## Co15 Ga2 Nd2 [R$\bar{3}$m, #166]
r²SCAN results
μ_Nd (excl. 4f moments): -0.22 μ_B
μ_Ga (excl. 4f moments): -0.04 μ_B

## Mg2 Nd1 Ni9 [R$\bar{3}$m, #166]
r²SCAN results
μ_Nd (excl. 4f moments): -0.05 μ_B